At the r2SCAN level, NaTaN2 in P-62m shows a cell volume (Z = 3) of 224.2 Å³. According to PET-MAD-S 1.6 (machine-learned potential), Sn₂Si₃GeSb₈ in Pm, #6 has a cell volume (14 atoms) of 443.1 Å³. At the PBEsol level, Mg₃Hg₂ZnS₆ in P3m1, #156 shows a cell volume of 275.0 Å³ and a number of atoms in the cell of 12. At the GFN1-xTB (tight binding) level, rock salt AgBr shows a cell volume (Z = 4) of 201.1 Å³. At the PET-OMAD-S+D3(BJ) (machine-learned potential) level, AgAlO₂ in P6₃/mmc, #194 shows a cell volume of 85.80 Å³, a number of atoms in the cell of 8 and a volume per atom of 10.72 Å³. At the HISS+SOC level, TiRhAl4 in Cmmm shows a cell volume (12 atoms) of 217.6 Å³ and a volume per atom of 18.14 Å³. At the rev-vdW-DF2 level, In₄Ga₂Te₃Se₃ in P3m1, #156 shows a cell volume of 373.6 Å³ and a number of atoms in the cell of 12. According to PBEsol, Mg₃TeO₆ in R3̄, #148 has a cell volume (hexagonal axes, 60 atoms) of 665.0 Å³ and a volume per atom of 11.08 Å³. At the PBE level, TaTe₄ in P4/mcc, #124 shows a cell volume of 302.3 Å³ and a number of formula units Z of 2. According to EAM (force field), Ta₇Ni in Im3̄m, #229 has a cell volume (16 atoms) of 275.2 Å³. According to PBEsol, LuNi₂TaO₆ in R3, #146 has a cell volume (hexagonal axes) of 329.6 Å³ and a number of formula units Z of 3. According to rigid-ion Morse (force field), ordered Mg₀.₇₅Zn₀.₂₅O in Pmmm, #47 has a cell volume of 75.27 Å³ and a number of atoms in the cell of 8.